ordered NbCoSi0.5Ge0.5 (#115)
functional: LDA
remark: doubtful: it includes the strain energy of another functional's geometry
energy of mixing from NbCoGe and NbCoSi in the F-43m structure: -0.004 meV/atom